DFT results

formula  symmetry  system  method  remark  result
bixbyite Sc₂O₃  No. 206  tin hopping between interstitial positions, q = +4  hybrid DFT (HSE06)  -  three-dimensional migration energy 2.49 eV
zinc-blende GaAs  No. 216  lanthanum hopping between interstitial positions, q = +3  hybrid DFT (HSE06)  -  three-dimensional migration energy 1.35 eV
wurtzite AlN  No. 186  titanium hopping between interstitial positions, q = +2, unpaired electrons: 2  hybrid DFT (HSE06)  r2SCAN's barrier changed by +0.32 eV from the smaller supercell to the larger, so it may not be converged in the cell's size; The lowest form's or the saddle's largest moves, in the smaller cell and then in HSE06, add up to over 0.8 Å, so HSE06's value is less sure  migration barrier within the (0 0 1) plane 2.27 eV
ordered zinc-blende Si₀.₅Ge₀.₅  -  fluorine hopping between interstitial positions, q = +1  RPA+ on r2SCAN's orbitals  At the lowest form or the saddle a carrier is only weakly bound, and spreads over much of the supercell; r2SCAN's gap at that k-point is only 0.36 eV in one structure, and the RPA is unsure at small gaps; not checked against measurements  three-dimensional diffusion barrier 1.22 eV
monoclinic ZrO₂  -  antimony hopping between interstitial positions, q = -1  RPA+ on HSE06's orbitals  r2SCAN's value in the smaller cell, where this and the later corrections are taken, differs from the larger cell's by 0.21 eV; this method missed its lab check  migration energy within the (1 0 0) plane 1.74 eV
diamond-cubic C  -  bromine hopping between interstitial positions, q = -1  DFT (r2SCAN)  r2SCAN's barrier changed by +0.36 eV from the smaller supercell to the larger, so it may not be converged in the cell's size; not checked against measurements  three-dimensional diffusion barrier 5.88 eV
wolframite-type MoNiO₄  No. 13  Vac_Ni migration, ion charge: 2, path: the easiest  HSE06 on a learned potential's paths  -  diffusion barrier 1.71 eV
Eu₄OBr₆  No. 186  europium hopping between interstitial positions, ion charge: 2, path: the easiest  HSE06 on a learned potential's paths  -  diffusion barrier 1.92 eV
zinc-blende BN  No. 216  antimony hopping between interstitial positions, q = -1  DFT (r2SCAN)  -  three-dimensional migration energy 5.57 eV
monoclinic HfO₂  -  tin hopping between interstitial positions, q = 0  CCSD(T) embedded in RPA+  this method missed its lab check  activation energy for migration along [1 0 1] 2.30 eV
wurtzite ZnO  -  tin hopping between interstitial positions, q = +4  RPA+ on r2SCAN's orbitals  r2SCAN's barrier changed by +0.32 eV from the smaller supercell to the larger, so it may not be converged in the cell's size; In r2SCAN another form that isn't compact lies up to 0.3 eV below the one that the barrier counts from; this method missed its lab check  migration energy within the (0 0 1) plane 1.83 eV
diamond-cubic Si  -  ruthenium hopping between interstitial positions, q = 0, unpaired electrons: 2  RPA+ on HSE06's orbitals  By the program's test, r2SCAN's top is a crossing of two electronic states, and not a smooth saddle  three-dimensional diffusion barrier 1.12 eV